First-principles data

SnCoMgF6 (P312) by r²SCAN+U → Curie Weiss temperature -1.7 K